1. (001) Sr<sub>2</sub>Rh<sub>3</sub>Sb<sub>4</sub> surface in Fmmm, film thickness 19.9 Å: DFT-r2SCAN mean nearest-neighbour distance 2.782 Å, slab thickness between the outermost nuclei 17.59 Å, shortest interatomic contact 2.583 Å
2. monoclinic BaCoTe2O8 in C2/m, (1 0 0) face, 8.5 Å slab: MACE-MPA-0 (machine-learned potential) specific surface energy 0.62 J/m^2